Computed values

According to DFT-HSE06, Li2SiSSe2 (Cmc2_1) has a theoretical band-gap energy of 3.3 eV.